Simulation summary

formula, symmetry, functional, enthalpy of formation [eV/atom]
lithium selenoindate, R-3m, DFT-PBEsol, -0.8
Al3GaTe6, P1, r2SCAN+rVV10, -0.5
BiPtEu, F-43m, r2SCAN+rVV10, -0.9
SrTe3, Im-3m, DFT-r2SCAN, -0.9
Ir2Te2ICl, Pmm2, r2SCAN+rVV10, -0.3
FeBe3, Pm-3m, DFT-PBE, -0.2
P2SeS, Ama2, r2SCAN+D4, -0.1
MoTiSi, P3m1, DFT-PBEsol, -0.1